DFT results

PtSnTe$_{4}$ in P2/m by r2SCAN+rVV10 → absorption of a small sphere in water (400 to 700 nm) 16 μm²/μm³, absorption of a small sphere in water (700 to 1350 nm) 3.2 μm²/μm³
Ba$_{2}$Mg$_{6}$Al in C2/m by r2SCAN meta-GGA → absorption of a small sphere in water (400 to 700 nm) 20 μm²/μm³, absorption of a small sphere in water (700 to 1350 nm) 4.8 μm²/μm³
Pt$_{3}$IrTe$_{8}$ in C2/m by r2SCAN+rVV10 → absorption of a small sphere in water (400 to 700 nm) 14 μm²/μm³, absorption of a small sphere in water (700 to 1350 nm) 3.9 μm²/μm³
silver antimony diselenide (AgSbSe$_{2}$) in Cm by r2SCAN+rVV10 → absorption of a small sphere in water (400 to 700 nm) 17 μm²/μm³, absorption of a small sphere in water (700 to 1350 nm) 3.1 μm²/μm³
Pd$_{2}$SnBi in Pbcm by r2SCAN meta-GGA → absorption of a small sphere in water (400 to 700 nm) 20 μm²/μm³, absorption of a small sphere in water (700 to 1350 nm) 3.0 μm²/μm³
Ti$_{2}$Pd$_{5}$ in C2/c by r2SCAN meta-GGA → absorption of a small sphere in water (400 to 700 nm) 10 μm²/μm³, absorption of a small sphere in water (700 to 1350 nm) 4.5 μm²/μm³
Y$_{4}$Rh$_{2}$Ir in R$\bar{3}$m by r2SCAN meta-GGA → absorption of a small sphere in water (400 to 700 nm) 21 μm²/μm³, absorption of a small sphere in water (700 to 1350 nm) 5.2 μm²/μm³
Ba$_{2}$RhCu$_{3}$Sb$_{4}$ in P$\bar{4}$m2 by r2SCAN meta-GGA → absorption of a small sphere in water (400 to 700 nm) 22 μm²/μm³, absorption of a small sphere in water (700 to 1350 nm) 7.6 μm²/μm³
Ta$_{4}$Au$_{2}$CN in P$\bar{3}$m1 by r2SCAN meta-GGA → absorption of a small sphere in water (400 to 700 nm) 12 μm²/μm³, absorption of a small sphere in water (700 to 1350 nm) 5.2 μm²/μm³
Nb$_{2}$PtSe$_{2}$S$_{4}$ in C2/m by r2SCAN+rVV10 → absorption of a small sphere in water (400 to 700 nm) 7.7 μm²/μm³, absorption of a small sphere in water (700 to 1350 nm) 5.4 μm²/μm³
BaAgGa$_{2}$Si in Imm2 by r2SCAN meta-GGA → absorption of a small sphere in water (400 to 700 nm) 13 μm²/μm³, absorption of a small sphere in water (700 to 1350 nm) 6.6 μm²/μm³
Y$_{4}$SiTe$_{3}$ in Cmmm by r2SCAN+rVV10 → absorption of a small sphere in water (400 to 700 nm) 16 μm²/μm³, absorption of a small sphere in water (700 to 1350 nm) 13 μm²/μm³
ScZr$_{2}$Mn in I4/mmm by r2SCAN meta-GGA → absorption of a small sphere in water (400 to 700 nm) 17 μm²/μm³, absorption of a small sphere in water (700 to 1350 nm) 4.3 μm²/μm³
Ca$_{2}$MgRh$_{3}$ in P6$_{3}$/mmc by r2SCAN meta-GGA → absorption of a small sphere in water (400 to 700 nm) 18 μm²/μm³, absorption of a small sphere in water (700 to 1350 nm) 3.5 μm²/μm³
Sr$_{2}$RhPt$_{3}$Zn$_{4}$ in P$\bar{4}$m2 by r2SCAN meta-GGA → absorption of a small sphere in water (400 to 700 nm) 19 μm²/μm³, absorption of a small sphere in water (700 to 1350 nm) 5.0 μm²/μm³
Ta$_{3}$Pd$_{7}$Au$_{2}$ in I4/mmm by r2SCAN meta-GGA → absorption of a small sphere in water (400 to 700 nm) 7.8 μm²/μm³, absorption of a small sphere in water (700 to 1350 nm) 3.8 μm²/μm³
Ag$_{2}$Au$_{5}$Zn in I4/mmm by r2SCAN meta-GGA → absorption of a small sphere in water (400 to 700 nm) 31 μm²/μm³, absorption of a small sphere in water (700 to 1350 nm) 1.3 μm²/μm³
Sc$_{5}$ZnGa$_{4}$ in P4/mmm by r2SCAN meta-GGA → absorption of a small sphere in water (400 to 700 nm) 13 μm²/μm³, absorption of a small sphere in water (700 to 1350 nm) 3.2 μm²/μm³
V$_{4}$MoRu$_{3}$ in Pmmm by r2SCAN meta-GGA → absorption of a small sphere in water (400 to 700 nm) 7.2 μm²/μm³, absorption of a small sphere in water (700 to 1350 nm) 3.1 μm²/μm³
Ba$_{2}$Pt$_{6}$SnSb in C2/m by r2SCAN meta-GGA → absorption of a small sphere in water (400 to 700 nm) 20 μm²/μm³, absorption of a small sphere in water (700 to 1350 nm) 5.6 μm²/μm³
ZnGa$_{2}$Sn$_{2}$ in P4/mbm by r2SCAN meta-GGA → absorption of a small sphere in water (400 to 700 nm) 6.8 μm²/μm³, absorption of a small sphere in water (700 to 1350 nm) 1.0 μm²/μm³
La3Ir2In3 in P-62m by r2SCAN meta-GGA → absorption of a small sphere in water (400 to 700 nm) 17 μm²/μm³, absorption of a small sphere in water (700 to 1350 nm) 5.4 μm²/μm³
Y2Rh4ZnGa3 in P-4m2 by r2SCAN meta-GGA → absorption of a small sphere in water (400 to 700 nm) 18 μm²/μm³, absorption of a small sphere in water (700 to 1350 nm) 4.8 μm²/μm³
Mg$_{3}$Cr$_{3}$O$_{8}$ in R$\bar{3}$m by r2SCAN+U → absorption of a small sphere in water (400 to 700 nm) 1.1 μm²/μm³, absorption of a small sphere in water (700 to 1350 nm) 1.2 μm²/μm³
Y$_{5}$SbTe$_{4}$ in I4/mmm by r2SCAN+rVV10 → absorption of a small sphere in water (400 to 700 nm) 16 μm²/μm³, absorption of a small sphere in water (700 to 1350 nm) 17 μm²/μm³
Sr$_{2}$Ru$_{2}$GeSi in P4mm by r2SCAN meta-GGA → absorption of a small sphere in water (400 to 700 nm) 19 μm²/μm³, absorption of a small sphere in water (700 to 1350 nm) 7.7 μm²/μm³
PdAgSn$_{2}$ in P$\bar{3}$m1 by r2SCAN meta-GGA → absorption of a small sphere in water (400 to 700 nm) 18 μm²/μm³, absorption of a small sphere in water (700 to 1350 nm) 2.7 μm²/μm³
FeCo$_{6}$Zn in P$\bar{6}$m2 by r2SCAN meta-GGA → absorption of a small sphere in water (400 to 700 nm) 12 μm²/μm³, absorption of a small sphere in water (700 to 1350 nm) 4.2 μm²/μm³
VMo5 in Cmmm by r2SCAN meta-GGA → absorption of a small sphere in water (400 to 700 nm) 9.6 μm²/μm³, absorption of a small sphere in water (700 to 1350 nm) 3.8 μm²/μm³
Pt5CdAs in P4/mmm by r2SCAN meta-GGA → absorption of a small sphere in water (400 to 700 nm) 13 μm²/μm³, absorption of a small sphere in water (700 to 1350 nm) 3.3 μm²/μm³
La$_{2}$Ir$_{4}$GaAs$_{3}$ in P$\bar{4}$m2 by r2SCAN meta-GGA → absorption of a small sphere in water (400 to 700 nm) 14 μm²/μm³, absorption of a small sphere in water (700 to 1350 nm) 6.4 μm²/μm³
NbPdGe in Pnma by r2SCAN meta-GGA → absorption of a small sphere in water (400 to 700 nm) 13 μm²/μm³, absorption of a small sphere in water (700 to 1350 nm) 4.4 μm²/μm³